Sc4AlN5 (space group I4/mmm) | GGA-PBE | volume of the unit cell (20 atoms): 219.6 Å³
LaRhSi3 (space group I4mm) | GGA-PBEsol | unit cell volume: 177.0 Å³ | number of atoms in the cell: 10
(SCl$_{2}$)(Br$_{2}$) (space group Pmmn, No. 59) | r2SCAN+rVV10 | unit-cell volume (Z = 2): 293.9 Å³
Ag$_{2}$CdGeTe$_{2}$Se$_{2}$ (space group C2, No. 5) | r2SCAN+rVV10 | volume of the unit cell (16 atoms): 457.6 Å³ | volume per atom: 28.60 Å³
LaB2C2 (space group P4/mbm) | GGA-PBEsol | cell volume V: 113.3 Å³ | number of formula units Z: 2 | volume per atom: 11.33 Å³
K$_{3}$Mn$_{2}$SbO$_{6}$ (space group C2/m, No. 12) | r2SCAN+U | unit cell volume (24 atoms): 331.2 Å³
ZrSSe (space group Pnma, No. 62) | SevenNet-l3i5 (machine-learned potential) | unit cell volume (Z = 4): 265.1 Å³ | volume per atom: 22.10 Å³
Co$_{7}$Ge$_{4}$ (space group P6$_{3}$/mmc, No. 194) | r²SCAN | unit cell volume (Z = 2): 258.9 Å³ | volume per atom: 11.77 Å³
K$_{3}$Y$_{3}$NpSe$_{8}$ (space group R$\bar{3}$m, No. 166) | r2SCAN+rVV10 | cell volume (hexagonal axes): 1368 Å³ | number of formula units Z: 3 | volume per atom: 30.41 Å³
YBaCuMnO$_{5}$ (space group P4mm, No. 99) | CHGNet 0.3.0 (machine-learned potential) | cell volume: 119.8 Å³ | number of formula units Z: 1
Be$_{2}$MnCo (space group Fm$\bar{3}$m, No. 225) | MACE-MPA-0 (machine-learned potential) | unit cell volume (16 atoms): 150.2 Å³
Rb$_{2}$MoS$_{4}$ (space group Pnma, No. 62) | r2SCAN+rVV10 | unit cell volume: 826.6 Å³ | number of formula units Z: 4 | volume per atom: 29.52 Å³
LaAc$_{2}$Bi$_{3}$Te$_{2}$ (space group I4/mmm, No. 139) | r²SCAN | unit cell volume: 584.6 Å³ | number of atoms in the cell: 16 | volume per atom: 36.54 Å³
Sr2NiCu (space group P63/mmc) | r2SCAN+rVV10 | cell volume: 234.7 Å³ | number of formula units Z: 2
BaSiO$_{3}$ (space group Amm2, No. 38) | MACE-MPA-0 (machine-learned potential) | cell volume: 139.5 Å³ | number of formula units Z: 2
MoSSe (space group Cm, No. 8) | r2SCAN+D3(BJ) | unit cell volume (Z = 4): 230.1 Å³